Calculated properties

According to r2SCAN, Mg2Pt2Ge (No. 15) has a width of hyperbolic range of 0.00 eV and a mean interband ε2 from 800 to 2500 nm of 24.

At the r2SCAN level, CuIn (Cmcm) shows a width of hyperbolic range of 0.00 eV and a mean interband ε2 from 800 to 2500 nm of 41.

According to r2SCAN, Ca2Pd12Si7 (No. 147) has a width of hyperbolic range of 0.00 eV and a mean interband ε2 from 800 to 2500 nm of 45.

At the r2SCAN level, ScAuGa (No. 187) shows a width of hyperbolic range of 0.00 eV and a mean interband ε2 from 800 to 2500 nm of 27.

At the r2SCAN level, CaYRh4Ge4 (No. 123) shows a width of hyperbolic range of 0.00 eV and a mean interband ε2 from 800 to 2500 nm of 26.

According to r2SCAN, Ti4N3 (No. 65) has a width of hyperbolic range of 0.00 eV and a mean interband ε2 from 800 to 2500 nm of 32.

According to r2SCAN, Y2Pt3Ge (No. 166) has a width of hyperbolic range of 0.00 eV and a mean interband ε2 from 800 to 2500 nm of 38.

According to r2SCAN, Au8In3Ga2 (C2/m) has a width of hyperbolic range of 0.00 eV and a mean interband ε2 from 800 to 2500 nm of 64.